Simulation summary

According to HSE, Co3 Mo1 in P63/mmc, No. 194 (cell parameters taken from MoRh3) has a calculated E_gap of 0.00 eV. According to r2SCAN+rVV10, Hf1 In1 S5 Sb1 in P21/m, No. 11 has a magnetization M of 0.00 μ_B/atom. According to r2SCAN+rVV10, Cu2 Ga1 Te3 in Cc, No. 9 has a formation energy per atom of -0.24 eV/atom. At the HSE06 + spin-orbit coupling level, n-type conduction in Ca3 Ga3 O14 Sb1 Si2 in P321, No. 150 shows a thermoelectric power at 600 K and a carrier density of 1e+18 cm⁻³ of -481 μV/K, a thermoelectric power at 600 K and a carrier density of 1e+19 cm⁻³ of -286 μV/K and a thermoelectric power at 600 K and a carrier density of 1e+20 cm⁻³ of -116 μV/K.